We ran DFT-PBE on Ta$_{4}$ZnTe$_{4}$S$_{4}$ (No. 216) (no spin) and found that its cell volume per atom is 25.1 Å³/atom. When ordered Ge$_{0.5}$Si$_{0.5}$O$_{2}$ (0 1 0) (No. 65) (9.2 Å film) is calculated with PBEsol+D3(BJ) (remark: doubtful: it includes the strain energy of another functional's geometry), the surface energy σ is 1.71 J m-2. When Y2IrPtP2 (#187) (treated as non-magnetic) is calculated with DFT (r2SCAN), the cell volume per atom is 18.9 Å³/atom. We ran self-consistent phonons (a learned potential corrected by PBEsol, on DFT's structure as the potential relaxed it when warm) on RhLaGe (No. 109) (temperature: 300) and found that its static ω$_{min}$ in the superlattice (300 K, SCPH, PBEsol-corrected MLIP) is 16 cm⁻¹, its static frequency of the softest cell-doubling phonon at room temperature (SCPH, PBEsol-corrected potential) is 26 cm⁻¹, its static SCPH frequency of the lowest Γ-point optical mode at room temperature with a PBEsol-corrected potential is 39 cm⁻¹, its anharmonicity measure σ at room temperature (SCPH, PBEsol-corrected potential) is 0.28, its average atomic volume at room temperature calculated within SCPH on a PBEsol-corrected potential is 22.06 Å³/atom and its vibrational free energy at room temperature (SCPH, PBEsol-corrected ML potential) is -52.6 meV atom⁻¹.